First-principles data

[PET-OMAD-S (machine-learned potential)] PdSn₂ (I4/mcm): volume of the conventional unit cell (Z = 4) = 246.6 Å³
[vdW-DF-cx] C₂SiTi₃ MAX phase: conventional cell volume (12 atoms) = 142.1 Å³